Computed values

Calculations on SiO2(100) (P41212)/SrCN2(01-12) with r²SCAN+rVV10 yield a shortest film–substrate distance of 1.72 Å.
Calculations on ScNi2(111)/CaMg2Bi2(0001) with r²SCAN+rVV10 yield a shortest film–substrate distance of 2.80 Å and an interfacial dipole energy of 1.57 eV.
With r²SCAN+rVV10, we obtain for AlInAs2(001) [zincblende (100)]/cubic CdSe(100), coincidence cell 4 a shortest cross-interface distance d_min of 2.55 Å.
Calculations on TiN(100)/CoAl2O4(100) with r²SCAN+rVV10 yield a shortest film–substrate distance of 1.83 Å and an interfacial dipole energy of -2.27 eV.
With r²SCAN+rVV10, we obtain for TaC(100)/AlP(110) a shortest film–substrate distance of 2.30 Å and an interfacial dipole energy of -1.32 eV.
With r²SCAN+rVV10, we obtain for TaGe2(10-10)/SiO2(100) (P41212) a shortest film–substrate distance of 1.89 Å.
With r²SCAN+rVV10, we obtain for Pt(110)/SrNiF6(11-20) a shortest film–substrate distance of 2.08 Å and an interfacial dipole energy of -2.06 eV.
With r²SCAN+rVV10, we obtain for Fm-3m VN(100) on P42/mnm TaO2(100) a shortest film–substrate distance of 1.93 Å and a Φ(VN) − Φ(TaO2) of -0.54 eV.
Calculations on V3B2(110)/CaMg2N2(0001) with r²SCAN+rVV10 yield a shortest film–substrate distance of 1.75 Å and an interfacial dipole energy of 2.02 eV.
Calculations on PtSi(100)/AlN(10-10) with r²SCAN+rVV10 yield a shortest film–substrate distance of 1.76 Å and an interfacial dipole energy of 0.81 eV.
Calculations on Ni3Sn4(001)/CdZnTe2(001) [zincblende (100)] with r²SCAN+rVV10 yield a shortest film–substrate distance of 2.40 Å and an interfacial dipole energy of -0.08 eV.
Calculations on ScB2(11-20)/Ag2BaGeS4(100) with r²SCAN+rVV10 yield a shortest film–substrate distance of 1.87 Å and an interfacial dipole energy of -1.35 eV.